Calculations on ZnIr2Pd5 (Imma) with DFT (PBEsol) yield a volume of the unit cell of 455.7 Å³, a number of formula units Z of 4 and a volume per atom of 14.24 Å³.

Calculations on MoGa (Cmcm) with r2SCAN meta-GGA yield a volume of the unit cell (Z = 4) of 120.1 Å³ and a volume per atom of 15.02 Å³.

With DFT (PBE), we obtain for HfTiN (Cmmm) a volume of the unit cell of 167.8 Å³, a number of formula units Z of 4 and a volume per atom of 13.98 Å³.

Calculations on RbAsTe2 (R-3m) with r2SCAN meta-GGA yield a volume of the unit cell (hexagonal axes) of 408.7 Å³, a number of atoms in the cell of 12 and a volume per atom of 34.06 Å³.

Calculations on ZrWTe4 (P-1) with r2SCAN+rVV10 yield a volume of the unit cell of 1363 Å³ and a number of atoms in the cell of 48.

Calculations on Cd2STe (R3m) with DFT (PBEsol) yield a volume of the unit cell (hexagonal axes) of 702.5 Å³ and a number of formula units Z of 6.

Calculations on Zr3PtPdNiAl3 (P-62m) with DFT (PBEsol) yield a volume of the unit cell of 302.3 Å³ and a number of formula units Z of 2.

Calculations on HgPF6Br (P1) with PET-MAD-S 1.6+D3(BJ) (machine-learned potential) yield a volume of the unit cell (9 atoms) of 141.0 Å³.

Calculations on RhCo4 (R-3m) with PET-OMat-S (machine-learned potential) yield a volume of the unit cell (hexagonal axes) of 175.7 Å³ and a number of atoms in the cell of 15.

Calculations on wurtzite AlSb (P63mc) with PET-MAD-S 1.6+D3(BJ) (machine-learned potential) yield a volume of the unit cell (4 atoms) of 116.4 Å³ and a volume per atom of 29.09 Å³.

With r2SCAN meta-GGA, we obtain for BaSrGa4 (P6/mmm) a volume of the unit cell of 163.4 Å³ and a number of formula units Z of 1.

Calculations on melilite-type Ca2ZnSi2O7 with r2SCAN+D3 yield a volume of the unit cell of 300.7 Å³ and a number of atoms in the cell of 24.

With MACE-MPA-0 (machine-learned potential), we obtain for ZnCdSi2As4 (I-4) a volume of the unit cell of 377.9 Å³, a number of atoms in the cell of 16 and a volume per atom of 23.62 Å³.

With PET-OMat-S (machine-learned potential), we obtain for PtRu3 (Pm-3m) a volume of the unit cell (4 atoms) of 56.66 Å³.

Calculations on cubic HfO2 (Fm-3m) with PET-MAD-S 1.6 (machine-learned potential) yield a volume of the unit cell of 129.1 Å³, a number of atoms in the cell of 12 and a volume per atom of 10.75 Å³.

Calculations on NbSeF9 (R3) with r2SCAN+rVV10 yield a volume of the unit cell (hexagonal axes, Z = 12) of 1942 Å³.

With bond-order (force field), we obtain for CdZn3Te4 (R3m) a volume of the unit cell (hexagonal axes) of 693.7 Å³, a number of formula units Z of 3 and a volume per atom of 28.90 Å³.

With r2SCAN meta-GGA, we obtain for Ni2PtPd (P4/mmm) a volume of the unit cell of 52.02 Å³ and a number of formula units Z of 1.

With r2SCAN meta-GGA, we obtain for AlTaO4 (I4_1md) a volume of the unit cell (24 atoms) of 247.4 Å³.

With revPBE+D3(BJ), we obtain for orthorhombic ZnSnN2 (Pna2_1) a volume of the unit cell (Z = 4) of 219.6 Å³.

With MEAM (force field), we obtain for Mn4Fe8Co3Ni (I4mm) (remark: doubtful: it relaxed to a cell whose proportions differ from the given one's by over 8%) a volume of the unit cell (Z = 2) of 373.2 Å³.

With vdW-DF3-opt2, we obtain for TaPO5 (P4/nmm) a volume of the unit cell of 167.8 Å³, a number of formula units Z of 2 and a volume per atom of 11.99 Å³.

Calculations on RbPd2Sb2 (C2/m) with r2SCAN meta-GGA yield a volume of the unit cell (Z = 2) of 287.2 Å³.

With rev-vdW-DF2, we obtain for ordered SnS0.5Se1.5 (P3m1) a volume of the unit cell (6 atoms) of 156.0 Å³.

With r2SCAN meta-GGA, we obtain for Cu3AsS3 (P2_13) a volume of the unit cell (28 atoms) of 540.7 Å³ and a volume per atom of 19.31 Å³.

With HSE06 hybrid DFT, we obtain for MgLa2SiO6 (I4/m) a volume of the unit cell (20 atoms) of 219.3 Å³.

With r2SCAN meta-GGA, we obtain for SrZrO3 (P6_3/mmc) a volume of the unit cell (Z = 6) of 444.5 Å³.

Calculations on ZrSiO (P4/nmm) with r2SCAN meta-GGA yield a volume of the unit cell of 79.38 Å³ and a number of atoms in the cell of 6.

Calculations on RbMnBr3 (P6_3cm) with r2SCAN+U+rVV10 yield a volume of the unit cell (Z = 6) of 920.7 Å³.

Calculations on BaAuZn2Sn (I4mm) with SG4 yield a volume of the unit cell (10 atoms) of 233.1 Å³.

Calculations on YInGa2Al4O12 (R3) with DFT (PBE) yield a volume of the unit cell (hexagonal axes, Z = 3) of 623.5 Å³.

With PET-OMat-S (machine-learned potential), we obtain for Ti3Cu2Pb3 (P-62m) a volume of the unit cell of 153.9 Å³, a number of formula units Z of 1 and a volume per atom of 19.23 Å³.